Computed values

formula  space group  case  method  result
sodium holmium bismuth oxide Na₄Ho₃BiO₈  #166  -  DFT (r2SCAN)  E_f -2.67 eV per atom
V7Co6  R-3m  -  r2SCAN, with independent particles  thin-film extinction coefficient (k) at λ = 193 nm 2.44; n (film, λ = 193 nm) 0.82
clausthalite (PbSe)  -  -  Boltzmann equation in the hybrid HSE06  HSE06-BTE average phonon linewidth normalized by frequency at 300 K 14.73 %
KMgPu2Cl8  P2/m  -  r2SCAN+rVV10  net magnetization 0.38 T; spin polarization at the Fermi level 100 %
CuInSn intermetallic  #129  -  PET-OMat-S (machine-learned potential)  volume 22.2 Å³/atom
silver cadmium oxide Ag₂CdO₄  #88  -  DFT (r2SCAN)  volume 12.4 Å³/atom
ordered Rb₁.₅K₀.₅NpSe₃  #12  -  hybrid DFT (HSE06)  calculated band-gap energy 1.82 eV
PtCu2Al  P4/mmm  -  DFT (PBEsol)  elastic tensor component C13 146.0 GPa; elastic tensor component C33 237.3 GPa; elastic tensor component C44 85.80 GPa; Poisson's ratio (Voigt–Reuss–Hill average) 0.342; longitudinal wave velocity of the polycrystalline aggregate 4.908 km/s; transverse elastic wave velocity in the polycrystal 2.406 km/s
BaMg₃Rh₂ intermetallic  #191  -  DFT (r2SCAN)  principal EFG component Vzz at the Ba site 30.5 ×10²¹ V/m²; ηQ(Ba) 0.00; magnitude of the Ba quadrupole coupling constant 174 MHz; highest NQR transition frequency for Ba 87.2 MHz; principal EFG component Vzz at the Mg site 2.23 ×10²¹ V/m²; ηQ(Mg) 0.25
Al3InAs4  P-43m  at 3 GPa  MACE-MPA-0 (machine-learned potential)  volume 23.8 Å³/atom
TiPt₂S₅Se  #8  ε_[100] = +1.5%, uniaxial  r2SCAN+D3(BJ)  distance from titanium to the furthest atom in its first coordination sphere 2.607 Å; average strain perpendicular to the loading direction -0.298 %
mercury manganese fluoride Hg₂MnF₈  #12  -  r2SCAN+U shifted to the HSE06 gap  direct-transition absorption onset at α = 1 × 10⁴ cm⁻¹ 3.72 eV; calculated E_onset − Eg 0.07 eV; direct-transition absorption onset at α = 10 × 10⁴ cm⁻¹ 4.68 eV; direct-transition absorption coefficient α(589 nm) 0.00 per μm; ideal solar cell efficiency for a 0.5 μm thick absorber with direct absorption only 0.4 %